{"compound": "Ga₂In₂N₃As", "space_group": "P3m1, #156", "method": "PBE+D3(BJ)", "unit cell volume (8 atoms) [Å³]": 129.3}
{"compound": "PmP2O6Br", "space_group": "Pbcm", "method": "r2SCAN+rVV10", "unit cell volume (Z = 4) [Å³]": 589.2}
{"compound": "chromium nickel oxide (CrNiO₃)", "space_group": "R3̄, #148", "method": "MS1", "unit cell volume (hexagonal axes, 30 atoms) [Å³]": 286.4}
{"compound": "K2BeGeCl6", "space_group": "R3", "method": "DFT-HSE06", "unit cell volume (hexagonal axes) [Å³]": 988.8, "number of formula units Z": 3}
{"compound": "potassium strontium arsenide (KSrAs)", "space_group": "Pnma, #62", "method": "r2SCAN+rVV10", "unit cell volume [Å³]": 400.6, "number of formula units Z": 4}
{"compound": "Zn₄SeS₃", "space_group": "Cm, #8", "method": "PET-OMat-S (machine-learned potential)", "unit cell volume [Å³]": 336.8, "number of formula units Z": 2, "volume per atom [Å³]": 21.05}
{"compound": "cubic germanium selenide", "method": "DFT-PBEsol", "unit cell volume (8 atoms) [Å³]": 172.1}
{"compound": "Cs2La2TeSe3", "space_group": "P3m1", "method": "DFT-r2SCAN", "unit cell volume [Å³]": 305.0, "number of formula units Z": 1, "volume per atom [Å³]": 38.13}
{"compound": "strontium palladium germanide (SrPd₄Ge₁₂)", "space_group": "Im3̄, #204", "method": "DFT-r2SCAN", "unit cell volume [Å³]": 654.5, "number of formula units Z": 2}
{"compound": "Ba-Ca compound Ba₃Ca", "space_group": "P6̄m2, #187", "method": "DFT-HSE06", "unit cell volume [Å³]": 246.0, "number of formula units Z": 1, "volume per atom [Å³]": 61.49}
{"compound": "zirconium copper silicide (ZrCu₂Si₂)", "space_group": "I4/mmm, #139", "method": "DFT-r2SCAN", "unit cell volume [Å³]": 142.4, "number of atoms in the cell": 10, "volume per atom [Å³]": 14.24}
{"compound": "scandium zirconium oxide (Sc₂ZrO)", "space_group": "P6₃/mmc, #194", "method": "SevenNet-0 (machine-learned potential)", "remark": "doubtful: it relaxed to a cell whose proportions differ from the given one's by over 8%", "unit cell volume [Å³]": 144.0, "number of formula units Z": 2, "volume per atom [Å³]": 18.01}
{"compound": "MoWS₂Se₂", "space_group": "Cm, #8", "method": "PBE+D3(BJ)", "unit cell volume [Å³]": 446.5, "number of formula units Z": 4}
{"compound": "tungsten tin platinum sulfide (WSnPtS₆)", "space_group": "Cm, #8", "method": "rVV10", "unit cell volume (18 atoms) [Å³]": 385.0}
{"compound": "Ag-Li compound Ag₉Li", "space_group": "P4/mmm, #123", "method": "DFT-r2SCAN", "unit cell volume (Z = 1) [Å³]": 170.2}
{"compound": "MgGa2GeN4", "space_group": "Pm", "method": "DFT (LDA)", "unit cell volume (8 atoms) [Å³]": 91.57, "volume per atom [Å³]": 11.45}